DFT results

Q: What does r2SCAN give for Pt impurity at the Ni site of the NiAl(001)/GaAs(001) heterointerface (1.56×10¹⁴ cm⁻²) (remark: an idealized interface; this method failed its lab check on Si and Ge)?
A: The electron barrier is 0.43 eV and the hole barrier is 0.53 eV.

Task: estimate the r2SCAN+rVV10 with HSE06 band edges result for the Al(111)/HfO₂(011) (Pbca) contact (remark: this method failed a lab check: a barrier's change between two metals on one substrate).
Answer: electron barrier 1.65 eV and hole barrier 4.35 eV
In the lab, Al on HfO2 shows a Schottky barrier for electrons of 2.3 eV (film, Al/HfO2/SiO2/Si stack, internal photoemission).